First-principles data

At the r2SCAN+U level, La16Ni7CoO32 (P2/m, no. 10) shows a density of 6.93 g/cm³ and an energy above competing phases of 10 meV/atom.

According to GGA-PBEsol, TaWMoCo5 (Amm2, no. 38) has a density of 12.88 g/cm³, a mean distance to the nearest neighbour of 2.494 Å, a lattice constant a of 4.185 Å, a lattice constant b of 5.190 Å, a lattice constant c of 8.972 Å and a mean distance from the Ta site to its 12 nearest neighbours of 2.605 Å.

Experimentally, NaSbSe2 (β, NaCl type, high-temperature modification, Fm-3m) has a density of 4.73 g/cm³ (X-ray density). According to r²SCAN, NaSbSe2 (R3m, no. 160) has a density of 4.792 g/cm³, a mean distance to the nearest neighbour of 2.926 Å, a lattice constant a of 4.084 Å, a lattice constant c of 21.79 Å and a mean distance from the Sb site to its 6 nearest neighbours of 2.889 Å.

At the r2SCAN+rVV10 level, amorphous Ga52Si28W20 oxide (remark: a learned potential made the glass; the cells have voids) shows a density of 4.26 g/cm³.

At the r2SCAN+rVV10 level, Na3AgGeTe4 (P-43n, no. 218) shows a density of 4.64 g/cm³, an energy above competing phases of 95 meV/atom and a cohesive energy of 2.84 eV/atom.

At the r²SCAN level, RbTi3N4 (R-3m) shows a density of 5.12 g/cm³, an energy above competing phases of 47 meV/atom, a cohesive energy of 5.71 eV/atom and a states at Fermi level of 0.32 per eV per atom.

At the r2SCAN+U+rVV10 level, MoOBr3 (P42nm) shows a density of 4.59 g/cm³ and an energy above competing phases of 17 meV/atom.

According to r2SCAN+rVV10, Au4Bi2S (Cmmm) has a density of 13.49 g/cm³, an energy above competing phases of 32 meV/atom, a cohesive energy of 3.42 eV/atom and a states at Fermi level of 0.30 per eV per atom.